Computed values

HSE06 gives trigonal Cs$_6$OSe$_2$ (space group P$\bar{3}$m1, trigonal) a conventional cell volume (9 atoms) of 353.5 Å³ and a volume per atom of 39.27 Å³. MS-B86bl predicts that InGa3As4 (space group Pm-3m) has a cell volume V of 162.5 Å³ and a number of formula units Z of 1. r²SCAN predicts that monoclinic MoW$_5$Ru$_2$C$_2$N$_2$ (space group C2, monoclinic) has a cell volume of 290.8 Å³ and a number of atoms in the cell of 24. r²SCAN predicts that MgGePAs (space group I212121) has a unit cell volume (16 atoms) of 372.9 Å³ and a volume per atom of 23.30 Å³. r²SCAN gives La3Rh2In3 (space group C2/m) a unit cell volume of 418.1 Å³, a number of atoms in the cell of 16 and a volume per atom of 26.13 Å³. MACE-MPA-0 (machine-learned potential) predicts that Mn2GaB (space group Pmn21) has a cell volume V of 90.28 Å³, a number of formula units Z of 2 and a volume per atom of 11.28 Å³. optB86b-vdW gives tetragonal YBiTe (space group P4/nmm, tetragonal) a unit-cell volume of 176.8 Å³ and a number of formula units Z of 2. PBE gives cubic SbRb$_3$ (space group Fm$\bar{3}$m, cubic) a unit cell volume of 721.8 Å³, a number of formula units Z of 4 and a volume per atom of 45.11 Å³. SevenNet-l3i5 (machine-learned potential) gives monoclinic PtPd$_2$IrSi$_4$ (space group Pm, monoclinic) a cell volume V (8 atoms) of 120.2 Å³. r²SCAN gives cubic mercuric fluorosilicate (HgSiF$_6$) (space group Fm$\bar{3}$m, cubic) a unit cell volume of 503.4 Å³, a number of formula units Z of 4 and a volume per atom of 15.73 Å³. PET-OMat-S (machine-learned potential) gives RhPt2Zn3 (space group P4/mmm) a unit-cell volume (Z = 1) of 85.75 Å³ and a volume per atom of 14.29 Å³. r2SCAN+rVV10 gives hexagonal La$_2$I$_3$Br$_3$ (space group P$\bar{6}$, hexagonal) a unit-cell volume of 277.4 Å³ and a number of formula units Z of 1. r2SCAN+U gives monoclinic TbMnWO$_6$ (space group P2$_1$, monoclinic) a unit-cell volume (18 atoms) of 220.3 Å³ and a volume per atom of 12.24 Å³. r2SCAN+D4 gives rhombohedral ZnAl (space group R$\bar{3}$m, rhombohedral) a cell volume V (hexagonal axes) of 180.5 Å³, a number of atoms in the cell of 12 and a volume per atom of 15.04 Å³. PBE predicts that BaPbTi2O6 (space group P4/mmm) has a unit-cell volume (Z = 1) of 127.4 Å³. MS-PBEl gives tetragonal WPd (space group P4/nmm, tetragonal) a volume of the unit cell (4 atoms) of 60.94 Å³. r²SCAN predicts that ZrCoHg (space group P-62m) (remark: doubtful: the cell isn't fully relaxed) has a conventional cell volume (Z = 3) of 157.5 Å³. vdW-DF3-opt2 predicts that sulvanite copper niobium selenide has a unit cell volume (Z = 1) of 177.9 Å³. SevenNet-l3i5 (machine-learned potential) predicts that cubic Ag$_4$SbBi (space group F$\bar{4}$3m, cubic) has a cell volume V (24 atoms) of 515.0 Å³. PBE gives Zr5B6H4 (space group R-3m) a volume of the conventional unit cell (hexagonal axes) of 441.5 Å³ and a number of atoms in the cell of 45. HISS predicts that monoclinic GaIn$_4$As$_5$ (space group Cm, monoclinic) has a volume of the conventional unit cell of 534.3 Å³, a number of formula units Z of 2 and a volume per atom of 26.72 Å³. PBEsol gives hexagonal close-packed nickel a conventional cell volume of 20.81 Å³, a number of atoms in the cell of 2 and a volume per atom of 10.41 Å³. r2SCAN+SOC gives orthorhombic TaAu$_2$ (space group Cmmm, orthorhombic) a conventional cell volume of 102.0 Å³ and a number of atoms in the cell of 6. PBEsol gives monoclinic NaScZn$_4$P$_4$ (space group P2/m, monoclinic) a cell volume V (Z = 1) of 173.2 Å³ and a volume per atom of 17.32 Å³.